Formula; Symmetry; Method; Result
Hf2Ta4Rh7Sb7; P1; r²SCAN; "unit cell volume 412.6 Å³; number of atoms in the cell 20"
In3GaN4; P63mc; PBE; "unit cell volume (16 atoms) 238.5 Å³; volume per atom 14.91 Å³"
LaCuOS; P4/nmm; PBE; "unit cell volume 136.8 Å³; number of formula units Z 2"
scandium dioxide; P-1, No. 2; PBEsol; "unit cell volume (9 atoms) 97.06 Å³; volume per atom 10.78 Å³"
Sr2FeTaO6; P4/mmm; PBEsol; "unit cell volume (10 atoms) 123.1 Å³; volume per atom 12.31 Å³"
InSrZn3; I4mm, No. 107; SevenNet-l3i5 (machine-learned potential); unit cell volume (10 atoms) 230.3 Å³
AlTi2W; P42/mmc, No. 131; r²SCAN; "unit cell volume 127.6 Å³; number of formula units Z 2"
CdGe2O6Sn; C2/c, No. 15; MACE-MPA-0 (machine-learned potential); "unit cell volume 591.6 Å³; number of atoms in the cell 40"
GeSnN2; R-3m; SevenNet-l3i5 (machine-learned potential); unit cell volume (hexagonal axes, 12 atoms) 155.0 Å³
Ge2Sb2Sr; R-3m, No. 166; r²SCAN; "unit cell volume (hexagonal axes) 429.5 Å³; number of atoms in the cell 15; volume per atom 28.64 Å³"
HgLi2Te2; I4/mmm, No. 139; PBEsol+D3(BJ); unit cell volume (Z = 2) 272.6 Å³
AuSTe2; Cm, No. 8; PBEsol; "unit cell volume (8 atoms) 199.2 Å³; volume per atom 24.90 Å³"
C2Mo3N4Ti3; P-3m1, No. 164; PBEsol; "unit cell volume 119.4 Å³; number of formula units Z 1"
BaCu2Zn9; I41/amd, No. 141; r²SCAN; "unit cell volume 770.9 Å³; number of formula units Z 4; volume per atom 16.06 Å³"
Al3O14Si2Sr3Ta; P321, No. 150; r²SCAN; "unit cell volume 293.9 Å³; number of formula units Z 1"
AlB2-type tantalum diboride; -; vdW-DF-C09; unit cell volume (3 atoms) 27.34 Å³
INi2Pr2; Cmcm, No. 63; r²SCAN+rVV10; unit cell volume (20 atoms) 497.6 Å³
CaMg3O8; R-3, No. 148; r²SCAN; unit cell volume (hexagonal axes, 36 atoms) 366.4 Å³
Ca2H6Os; Fm-3m, No. 225; PBE; "unit cell volume 379.9 Å³; number of formula units Z 4; volume per atom 10.55 Å³"
CdI6Tl4; P4/mnc, No. 128; r²SCAN+rVV10; "unit cell volume 809.2 Å³; number of formula units Z 2"
ScCuIn; P63/mmc; PBEsol; unit cell volume (6 atoms) 109.0 Å³
HfO8Ta3; I4/mmm, No. 139; MACE-MPA-0 (machine-learned potential); "unit cell volume (Z = 2) 253.3 Å³; volume per atom 10.55 Å³"
Hf4CdC2As; P-6m2; MACE-MPA-0 (machine-learned potential); unit cell volume (8 atoms) 134.5 Å³
Pd6AuCu; P4/mmm; HSE06; unit cell volume (8 atoms) 119.3 Å³